Q: What does DFT (r2SCAN) give for Cu6ZnO8 in Fm-3m, cubic?
A: The interband ε2 at 0.5 eV is 19, the interband ε2 at 0.75 eV is 12, the interband ε2 at 1 eV is 6.7, the interband ε2 at 1.25 eV is 3.8, the interband ε2 at 1.5 eV is 6.3 and the interband ε2 at 2 eV is 5.6.